Calculated properties

At the r2SCANh level, a neutral O-site vacancy (V_{O}) in Na4TeO5 (P-1) shows a vacancy-induced change in total magnetic moment of 0.00 Bohr magnetons.
At the r2SCAN with HSE06 band edges level, S on Zn's site in HgZnS2 (Cm) (site 2a at 0.49 0 0.48) (remark: further charges may be stable) shows a ZPL energy for electron capture by the +1 charge state of 0.87 eV, a structural relaxation energy after a defect of charge +1 captures an electron of 0.40 eV, a ⟨ħω⟩ (e⁻ capture, initial q = +1) of 22 meV, a Huang–Rhys factor (lower bound) for electron capture in the +1 charge state of 18.2, a classical barrier for electron capture by multiphonon emission at a center of charge +1 of 0.14 eV and a photoluminescence peak energy for radiative recombination of a conduction-band electron with the defect in charge state +1 of 0.47 eV.
According to r2SCAN with HSE06's shift, amorphous (ZnO)0.72(ZrO2)0.222(Ga2O3)0.058 (remark: a learned potential made the glass) has a RI at 633 nm of 2.034.
At the DFT-PBEsol level, AuNiIn2 (P3m1) shows an average DOS within approximately ±0.2 eV of the Fermi level of 0.501 states/eV per atom.
According to r2SCAN+rVV10, HfRu (110) (Pm-3m) deposited on MgMoN2 (0001) (P63/mmc) has a smallest cross-interface atomic separation of 2.78 angstrom and a dipole-induced potential shift at the interface of 0.98 eV.
According to DFT-r2SCAN, BaCuZnSi2 (I-4m2) has a cell volume per atom of 19.5 A^3/atom.
At the DFT-HSE06 level, Co2O(PO4) (C2/c) shows a high-frequency relative permittivity of 4.63, a refraction index of 2.15, a linear birefringence of 0.412, a below-bandgap Fresnel reflectance of 0.133 and an electronic polarizability volume of 11.3 Å³ per formula unit.
According to DFT-r2SCAN, TiRh2Cu (Pmmn) has a plasma frequency of 4.20 eV, a r.m.s. Fermi speed of 3.53 ×10⁵ m/s, an interconnect figure of merit ρλ of 10.7 ×10⁻¹⁶ Ω m², a smallest principal plasma frequency of 4.02 eV, a maximum plasma energy ħω_p of 4.30 eV and a ρλ along the most favorable axis of 10.3 ×10⁻¹⁶ Ω m².
According to r2SCAN + SOC, conduction electrons in 2H-AgAlO2 has a Seebeck coefficient α for a doping density of 1e+18/cm³ at 600 K of -533 μV K⁻¹, a Seebeck coefficient α for a doping density of 1e+19/cm³ at 600 K of -337 μV K⁻¹ and a Seebeck coefficient α for a doping density of 1e+20/cm³ at 600 K of -157 μV K⁻¹.
According to AM05, BeZn3Se2Te2 (Pmm2) has a cell volume per atom of 23.8 A^3/atom.
According to LAK, Bi3SbP4S4 (P1) (remark: doubtful: it includes the strain energy of another functional's geometry) has a ΔE_f of -0.08 eV per atom.
At the SCAN level, double perovskite La2MgTiO6 shows a ΔE_f of -3.62 eV per atom.
According to DFT-r2SCAN, Ba2CrNbS6 (C2/m) has an asymptotic Curie temperature of -132 K.
According to DFT-PBEsol, half-Heusler LiCdP has a lattice constant a of 6.036 angstrom. Experimentally, it has a = 6.087 Å (MgAgAs type).
According to DFT-r2SCAN, MgPt2RhO6 (Cmmm) has a cell volume per atom of 11.1 A^3/atom.
At the r2SCAN+rVV10 with HSE06 band edges level, a F substitutional on S (F_{S}) in Cs3AsS4 (Pnma) (4c position, (x, y, z) = (0.21, 0.25, 0.75), growth chemical potentials minimizing the defect's E_form) (remark: further charges may be stable) shows a formation energy with the Fermi level at midgap of 0.76 eV.
At the DFT-r2SCAN level, Ba2NiPdN (P4/mmm) shows an unscreened free-electron (Drude) plasma energy of 3.05 eV, a smallest principal value of unscreened ħω_p of 1.79 eV, a lowest volume plasmon energy E_p of 7.26 eV, a solar absorptance α_s (opaque) of 55 %, a fraction of daylight transmitted by a 10-nm-thick film of 34 % and a width of the photon-energy range with hyperbolic dispersion of 0.00 eV.
According to r2SCAN+rVV10, Pt2Ge3 (100) (Pnma) deposited on ScAlN2 (100) (Pmc21) [wurtzite (11-20)] has a smallest cross-interface atomic separation of 2.06 angstrom and a dipole-induced potential shift at the interface of 2.10 eV.
At the DFT-r2SCAN level, SrMg2Cu4 (I4/mcm) shows a perceptual lightness L* of 83, an a* (CIELAB colour) of 4, a CIELAB b* of 4 and a C* value in CIELAB color space of 6.
At the DFT-r2SCAN level, Ti10Sn3Sb3 (P-62m) shows an electric field gradient (EFG) V_zz at tin nuclei of 14.3 ×10²¹ V/m², a quadrupole asymmetry parameter for tin of 0.69, an electric field gradient (EFG) V_zz at antimony nuclei of -12.7 ×10²¹ V/m², a quadrupole asymmetry parameter for antimony of 0.48, a magnitude of e²qQ/h at the Sb site of 167 MHz and a highest NQR transition frequency for Sb of 48.1 MHz.
At the r2SCAN+rVV10 level, KEuPSe4 (P21/m) shows a magnetic moment of 0.00 μB/atom.
According to DFT-PBEsol, the (001) facet of LaFeSi2 (Cmcm) (8.0 Å slab) has a magnetic moment of 0.34 μB/atom.
According to r2SCAN+rVV10 shifted to the HSE06 gap, KAlTe2 (C2/c) has an energy at which direct absorption first reaches 1 per micrometre of 3.17 eV, a calculated optical absorption onset relative to E_g of 0.33 eV, an energy at which direct absorption first reaches 10 per micrometre of 3.78 eV, an absorption coefficient at 589 nm from direct transitions of 0.00 per μm and a theoretical maximum power conversion efficiency of a 0.5 μm thick solar cell from direct absorption of 2.8 %.
At the DFT-r2SCAN level, CaIr3Ga2 (P6/mmm) shows a spectral reflectance R(λ) at 450 nm of 54 %, a spectral reflectance R(λ) at 550 nm of 62 %, a spectral reflectance R(λ) at 633 nm of 71 % and a spectral reflectance R(λ) at 650 nm of 73 %.
According to DFT-r2SCAN, LiFe6Ge4 (R-3m) has an elastic stiffness constant C11 of 250 GPa, an elastic stiffness constant C12 of 80.6 GPa, an elastic stiffness constant C13 of 52.0 GPa, an elastic stiffness constant C33 of 259 GPa, an elastic stiffness constant C44 of 44.4 GPa and an elastic stiffness constant C14 of -8.4 GPa.
According to DFT-r2SCAN, Y5HfN6 (C2/m) has a plasma frequency of 3.85 eV, a r.m.s. Fermi speed of 7.92 ×10⁵ m/s, an interconnect figure of merit ρλ of 26.6 ×10⁻¹⁶ Ω m², a smallest principal plasma frequency of 3.63 eV, a maximum plasma energy ħω_p of 4.18 eV and a ρλ along the most favorable axis of 23.0 ×10⁻¹⁶ Ω m².
At the r2SCAN+U level, Ba2Mn(AsO4)2 (P21/c) shows a band-gap shift per unit pressure of 16.8 meV/GPa, a calculated bandgap volume deformation potential α_V of -1.02 eV, a calculated dE_g^dir/d ln V of -0.98 eV, a logarithmic volume derivative of the magnetic moment of 0.01 and a bulk modulus of 60.6 GPa.
At the r2SCAN+rVV10 level, Fm-3m MgO(100) on P63mc CdS(10-10) shows a work of separation (WoS) of 0.416 J/m², a smallest cross-interface atomic separation of 2.36 angstrom and a dipole-induced potential shift at the interface of -1.17 eV.
At the DFT-HSE06 level, Mn2O(BO3) (P21/c) shows a cell volume per atom of 10.3 A^3/atom.
At the DFT-r2SCAN level, La2Pt3Al9 (C2/c) shows an elastic stiffness constant C46 of 1.7 GPa.
According to r2SCAN+U, BaMn2(PO4)2 (C2) has a cell volume per atom of 15.2 A^3/atom.
At the PBEsol+DMFT level, TaRuBi (F-43m) shows a long-time d-shell moment in the paramagnet (maximum over sites) of 0.000 Bohr magnetons and a largest instantaneous d-shell magnetic moment of 1.441 Bohr magnetons.